Simulation summary

Q: What does r²SCAN give for monoclinic K2SrVB5O12 (space group P2_1, No. 4)?
A: The number of 3p electrons per potassium atom in filled states is 6.0, the barycentre of the filled part of the K 3p band referenced to the valence band edge Ev is -11.07 eV, the number of 3d electrons per vanadium atom in filled states is 3.0, the barycentre of the filled part of the V 3d band referenced to the valence band edge Ev is -2.46 eV, the number of 2p electrons per boron atom in filled states is 1.1 and the barycentre of the filled part of the B 2p band referenced to the valence band edge Ev is -5.11 eV.

Q: What does r²SCAN give for rhombohedral Ca5Pa3N8 (space group R-3m, No. 166)?
A: The number of 6d electrons per protactinium atom in filled states is 2.0, the centroid of the occupied Pa 6d PDOS (EF = 0) is -4.21 eV, the number of 5f electrons per protactinium atom in filled states is 1.5, the centroid of the occupied Pa 5f PDOS (EF = 0) is -3.12 eV, the number of 2p electrons per nitrogen atom in filled states is 4.2 and the centroid of the occupied N 2p PDOS (EF = 0) is -3.58 eV.

Q: What does r2SCAN+rVV10 give for Ba10Bi3Sb3 (space group P-62m)?
A: The number of 5s electrons per antimony atom in filled states is 1.8, the barycentre of the filled part of the Sb 5s band referenced to the valence band edge Ev is -8.49 eV, the number of 5p electrons per antimony atom in filled states is 4.9 and the barycentre of the filled part of the Sb 5p band referenced to the valence band edge Ev is -1.71 eV.

Task: estimate the r2SCAN+rVV10 result for C17H13FN2OS (space group P-1).
Answer: number of 2p electrons per nitrogen atom in filled states 3.4, barycentre of the filled part of the N 2p band referenced to the valence band edge Ev -6.44 eV, number of 3p electrons per sulfur atom in filled states 4.4, barycentre of the filled part of the S 3p band referenced to the valence band edge Ev -1.78 eV, number of 2p electrons per fluorine atom in filled states 5.3 and barycentre of the filled part of the F 2p band referenced to the valence band edge Ev -6.18 eV